| Compound | Symmetry | Functional | Remark | Result |
|---|---|---|---|---|
| C2H4N8O2Zn | No. 15 | r²SCAN+rVV10 | - | elastic constant C44 9.2 GPa; elastic constant C55 31.7 GPa; elastic constant C66 17.8 GPa; elastic constant C15 21.9 GPa; elastic constant C25 10.5 GPa; elastic constant C35 27.7 GPa |
| RbNa3Ag8 | P3m1 | DFT-r2SCAN | - | formation enthalpy -0.01 eV atom⁻¹ |
| barium tin sulfide (BaSnS3) | No. 12 | DFT-PBEsol | - | lowest optical-branch frequency at the BZ center (negative for an imaginary mode) 45.84 cm⁻¹ |
| ordered Sn0.6Ge0.1Si0.3 | No. 160 | GFN1-xTB (tight binding) | without LO-TO splitting | top zone-centre optical mode 350 cm⁻¹ |